Calculated properties

formula, theory, remark, electron barrier from the first layer into the second [eV]
Ge/Zn0.625Mg0.375S0.6875Se0.3125 grown on GaAs(110), HSE06 + SOC, this method failed a lab check: barrier for electrons, 0.099